Computed values

Q: What does SevenNet-l3i5 (machine-learned potential) give for AgSc3As2Se2 (space group P-4m2)?
A: The conventional cell volume (8 atoms) is 229.8 Å³.